formula; symmetry; system; method; remark; dissociation barrier of adsorbed NH3 (r2SCAN) [eV]; r2SCAN transition-state energy for NH3 dissociation [eV]
eta2-CuAl; C2/m; (31-3) surface; r2SCAN meta-GGA; on (31−3), N next to Al, H to Cu; 0.95; -0.13